wurtzite AlSb (P63mc); DFT-PBEsol; unit-cell volume: 116.6 Å³; number of atoms in the cell: 4; volume per atom: 29.16 Å³
RbAlF4 (P4/mmm); DFT-HSE06; unit-cell volume: 85.60 Å³; number of formula units Z: 1; volume per atom: 14.27 Å³
HgZnS2 (Pna2_1); MACE-MPA-0 (machine-learned potential); unit-cell volume: 371.9 Å³; number of formula units Z: 4; volume per atom: 23.25 Å³
InMoS2 (P-6m2); DFT (LDA); unit-cell volume: 76.28 Å³; number of formula units Z: 1
LiInSe2 (Fd-3m); r2SCAN+rVV10; unit-cell volume (64 atoms): 1362 Å³
Rb2NaMnF6 (I4/mmm); DFT-r2SCAN; unit-cell volume: 300.2 Å³; number of formula units Z: 2
Ag3PS4 (I-42m); DFT-PBE; unit-cell volume: 355.3 Å³; number of formula units Z: 2
BeZn2Se3 (I-4m2); DFT (LDA); unit-cell volume (12 atoms): 237.1 Å³